{"formula": "MnSb4Se7", "sg": "C2/m", "xc": "r²SCAN+rVV10 and PBEsol+U", "remark": "has imaginary modes", "high-frequency dielectric constant": 21.3, "real part of the refractive index": 4.61, "optical birefringence": 1.442, "optical reflectivity at photon energies below Eg": 0.414, "electronic dipole polarizability [Å³ per formula unit]": 66.2, "highest polar longitudinal optical phonon frequency [cm⁻¹]": 233}
{"formula": "Sc5Bi2As", "sg": "Pnma", "xc": "r2SCAN", "⟨q_Bader⟩(Sc) [e]": 1.23, "⟨q_Bader⟩(Bi) [e]": -1.94, "⟨q_Bader⟩(As) [e]": -2.28}
{"formula": "ScFe4P2", "sg": "P4_2/mnm", "case": "neutral vacancy on the Fe sublattice (VFe), Fe-rich regime", "xc": "r2SCAN", "unrelaxed formation energy E_f [eV]": 1.30, "change in net magnetic moment [μ_B]": -2.3}
{"formula": "YAu", "sg": "Cmcm", "xc": "r2SCAN", "remark": "without LO-TO splitting", "highest-frequency Γ mode without LO–TO splitting [cm⁻¹]": 156}
{"formula": "PdPt3Si4", "sg": "P-1", "xc": "r2SCAN", "theoretical density [g/cc]": 11.13, "mean nearest-neighbor separation [Å]": 2.421, "unit-cell edge length a [Å]": 6.644, "unit-cell parameter b [Å]": 6.652, "c [Å]": 6.965}
{"formula": "Cu2GaAlTe4", "sg": "I-4", "xc": "r²SCAN + SOC", "remark": "The undoped crystal's own electrons and holes change the coefficient by 10 μV/K or more up to 10¹⁸ per cm³ at 900 K, and the second set's often at heavier doping and lower temperature too. Those values hang on the gap, and on giving electrons and holes the same relaxation time. r2SCAN usually makes a gap too narrow. HSE06 gives these bands a gap of 1.39 eV", "intrinsic Seebeck coefficient along the a axis at 600 K [uV/K]": -217, "intrinsic Seebeck coefficient along the a axis at 900 K [uV/K]": -129, "intrinsic Seebeck coefficient along the c axis at 600 K [uV/K]": -146, "intrinsic Seebeck coefficient along the c axis at 900 K [uV/K]": -40}
{"formula": "PrOI(001) [P4/nmm]/BaMg2Bi2(0001) [P-3m1] interface", "xc": "r²SCAN+rVV10", "work per unit area to separate the interface into two free surfaces [J m⁻²]": 0.26, "shortest interatomic distance across the interface [Å]": 3.17, "interfacial dipole energy [eV]": -0.48}
{"formula": "Bi2(SO4)3", "sg": "P2_1/c", "experiment": "Bi2(SO4)3 (phase not stated): density 5.1 g/cm³ (293 K)", "xc": "r2SCAN", "theoretical density [g/cc]": 4.58}
{"formula": "LiAlTe2", "sg": "I-42d", "case": "holes", "xc": "r²SCAN + SOC", "maximum power factor per unit relaxation time (PF/τ) for Seebeck magnitudes ≥ 100 μV/K at 300 K [×10¹⁰ W/(m K² s)]": 7.4}
{"formula": "Cu2CdGeSe4", "sg": "Pmn2_1", "case": "H interstitial (H_i), at the defect's most favorable μ limit", "xc": "r²SCAN with HSE06 band edges", "defect formation energy with EF halfway between the VBM and CBM [eV]": 1.55}
{"formula": "Ir2P", "sg": "Fm-3m", "xc": "PBEsol + SOC", "Drude plasma energy [eV]": 7.2, "⟨v_F²⟩^(1/2) [×10⁶ m/s]": 0.86, "N_↑(EF) + N_↓(EF) [per eV per atom]": 0.38, "λep": 0.29, "transport e-ph coupling strength (λtr)": 0.30, "phonon energy at which the cumulative transport electron-phonon coupling reaches half its total [meV]": 16}
{"formula": "Y4Ga2O9", "sg": "P2_1/c", "case": "Si-for-Ga substitution (SiGa), Wyckoff site 4e at 0.45, 0.17, 0.12, growth conditions giving the lowest defect formation energy", "xc": "r²SCAN with HSE06 band edges", "formation energy at the VBM for charge state +1 [eV]": -3.71}
{"formula": "MgTi4InN2", "sg": "P-6m2", "xc": "r2SCAN", "nearest-neighbour Ti–N distance [Å]": 2.08, "nearest-neighbour Ti–In distance [Å]": 2.98, "Mg–Mg nearest-neighbor distance [Å]": 3.07}
{"formula": "LaMn2Si2B(100) surface", "sg": "P4/mmm", "case": "outermost layer half a plane of MnSi2, subsurface LaMnB", "xc": "r2SCAN", "perpendicular relaxation of the outermost manganese atoms away from the slab's central plane [Å]": -0.09, "perpendicular relaxation of the outermost silicon atoms away from the slab's central plane [Å]": -0.04}
{"formula": "YbPo", "sg": "Fm-3m", "xc": "r²SCAN+rVV10", "Pugh's ductility index (B/G)": 1.43, "longitudinal sound velocity [km s⁻¹]": 2.81, "transverse sound velocity [km s⁻¹]": 1.69, "average speed of sound [km s⁻¹]": 1.87, "Debye temperature [K]": 173, "minimum lattice thermal conductivity κ_min [W m-1 K-1]": 0.34}
{"formula": "C4H4N8", "sg": "P21/c", "xc": "HSE06", "theoretical min. direct gap [eV]": 3.29}